{"formula": "lanthanum tantalum oxide LaTa5O14", "sg": "Pmma", "case": "O-site vacancy (V_O)", "xc": "the study of a defect (r²SCAN, against HSE06's band edges)", "mid-gap formation energy of an O vacancy at the oxygen-poor limit [eV]": -2.71}